First-principles data

tin(IV) oxide (SnO2) [Fddd, no. 70]
functional: SevenNet-0 (machine-learned potential)
unit cell volume (Z = 16): 1127 Å³
volume per atom: 23.48 Å³